- CaCrSb (Pnma): r²SCAN+rVV10 shear modulus of elasticity 34 GPa, Young modulus 85 GPa
- Ni3Al on amorphous HfO2: r²SCAN with HSE06 band edges (remark: a learned potential made the glass; doubtful) hole injection barrier 3.849 eV